Computed values

CaZnP₂O₇ in P2₁/c; r2SCAN meta-GGA; closest P–O contact distance: 1.51 Å; closest Zn–O contact distance: 1.98 Å; closest Ca–O contact distance: 2.37 Å